Computed values

Task: estimate the DFT-r2SCAN result for YRh₃Al₂ in P6/mmm (remark: metallic, and in good metals electrons carry most of the heat).
Answer: bulk/shear modulus ratio 1.94, longitudinal wave speed cL 5.95 km s⁻¹, shear-wave speed cs 3.28 km s⁻¹, vm 3.66 km s⁻¹, Debye temp. 426 K and minimum lattice contribution to the thermal conductivity 1.1 W/(m·K)

Task: estimate the DFT-r2SCAN result for Ti₂TeSe in P2₁/c.
Answer: mean atomic volume 20.2 Å^3/atom

Q: What does r²SCAN+rVV10 give for Sr3CaSe4 in P4/mmm?
A: The shortest Ca–Se bond length is 3.00 Å and the shortest Sr–Se bond length is 3.04 Å.

Q: What does DFT-r2SCAN give for Cl migration by the interstitial mechanism in In2O3 (bixbyite, charge -1) (remark: this method missed its lab check)?
A: The barrier to long-range migration in 3D is 1.90 eV.

Task: estimate the DFT-r2SCAN result for Sc₂SnS in R3̄m.
Answer: unscreened free-carrier plasma energy ħω_p 3.76 eV, minimum Drude plasma frequency over polarization directions 2.64 eV, ħω of the lowest plasmon 16.48 eV, plasmonic quality factor −ε1/ε2 at 633 nm 0.22, solar-weighted absorptance of an optically thick sample 42 % and visible light transmission (VLT) through a 10 nm film 29 %

Q: What does r²SCAN+U+rVV10 give for RbNaFe₂I₈ in P3̄?
A: The Fe-projected spin moment magnitude from a calculation with spin-orbit coupling is 3.81 μ_B.

Task: estimate the DFT-r2SCAN result for HfZrTiO₆ in I4mm (remark: doubtful).
Answer: electron effective mass 1.99 m_0

Q: What does DFT-HSE06 give for the point defect W_Mo in Zr₂MoRh in P4/mmm (1-in-8 replacement) (remark: doubtful: it includes the strain energy of another functional's geometry)?
A: The substitution energy is 0.39 eV.

Q: What does DFT-r2SCAN give for Y2MnNi2 in Immm?
A: The electron occupation of the 4d subshell per yttrium atom is 2.2, the occupied Y 4d band centre relative to EF is -2.06 eV, the electron occupation of the 3d subshell per manganese atom is 5.5, the occupied Mn 3d band centre relative to EF is -3.08 eV, the electron occupation of the 3d subshell per nickel atom is 8.9 and the occupied Ni 3d band centre relative to EF is -2.07 eV.

Task: estimate the HSE06 with spin-orbit coupling result for TlBiTe2 in R-3m.
Answer: SOC-included electronic gap at the HSE06 level 0.05 eV, signed inversion gap at the HSE06 level (positive if normal, negative if inverted) -0.26 eV and HSE06 topologically non-trivial gap 0.05 eV

Q: What does DFT-HSE06 give for AgF3 in C2/c?
A: The calculated smallest direct gap is 1.71 eV and the calculated band gap with SOC is 1.72 eV.

Q: What does DFT-r2SCAN give for Ru-99 Moessbauer spectrometry of TiCoRuZn in F4̄3m?
A: The chemical isomer shift of Ru relative to ruthenium metal is -0.18 mm/s, the Ru quadrupole coupling constant is -0.05 mm/s, the principal component of the electric field gradient at the ruthenium site is -0.67 ×10²¹ V/m² and the electric field gradient asymmetry η at the ruthenium nucleus is 0.00.